Simulation summary

PET-OMAD-S (machine-learned potential) predicts that orthorhombic Cd$_6$MgZnS$_6$Se$_2$ (Fmm2) has a cell volume of 1567 Å³ and a number of atoms in the cell of 64.